Compound, Space group, System, Method, Remark, Result
ZrTi3Zn, Cmcm, -, r²SCAN, -, quadrupole coupling size (Zn) 4.16 MHz; highest NQR line (Zn) 1.23 MHz
Ni9Pt, P4/mmm, "double counting: fixed, bands: pbesol, kelvin: 600", "PBEsol+DMFT at 600 K with a fixed double counting, paramagnetic", -, "paramagnet's gap by DMFT 0.0 eV; mass enhancement by DMFT 2.04; electronic heat capacity coefficient γ by DMFT, per formula unit 172.9 mJ/(mol K²); paramagnet's largest lasting local moment along one axis by DMFT 0.33 μB; largest instantaneous local moment along one axis by DMFT 1.05 μB"
calcium cadmium phosphide (CaCd2P2), P-3m1, -, HSE06 with spin–orbit coupling, -, "undoped conductivity over relaxation time (a, 900 K) 0.00032 ×10¹⁸ per Ω m s; undoped conductivity over relaxation time (c, 900 K) 0.00020 ×10¹⁸ per Ω m s"
trinickel tetrasulfide, C2/m, -, r²SCAN, -, plasma frequency 3.15 eV; rms Fermi velocity 3.41 ×10⁵ m/s; resistivity times mean free path 18.1 ×10⁻¹⁶ Ω m²; lowest plasma frequency 2.99 eV; highest plasma frequency 3.28 eV; resistivity times mean free path along best axis 16.6 ×10⁻¹⁶ Ω m²
Ca2GaAl, R3m, on the lattice of Ba2GaAl, rVV10, "doubtful: differences from other cells or methods may come from unequal k-meshes, smearings or other settings", lowest optical phonon at the zone centre (negative if imaginary) 85.38 cm⁻¹
intermetallic NbPd2, Immm, "(001) facet, terminated by Pd over Nb", r²SCAN, -, surface energy 2.13 J/m²
yttrium gold telluride (Y2Au2Te), P-6m2, -, r²SCAN, -, density of states within about 0.2 eV of the Fermi level 0.870 states/eV per atom; shear modulus (Hill average) 14.23 GPa; Young's modulus (Hill average) 40.04 GPa; elastic constant C11 119.5 GPa; elastic constant C12 86.95 GPa; elastic constant C13 43.09 GPa
barium thorium telluride (Ba10ThTe24), P422, -, r²SCAN+rVV10 with independent particles and HSE06's gap, -, spread of the onset of absorption between polarisations 0.06 eV; electronic permittivity by independent particles 8.57; limiting solar efficiency of a film 500 nm thick 8.9 %; absorption coefficient at 589 nm 7.96 per μm